DFT results

Q: What does linear response in r2SCAN give for NbNi₅Cu₂ [I4/mmm]?
A: The electron-phonon coupling λ in r2SCAN, with any correction for spin-orbit coupling is 0.12.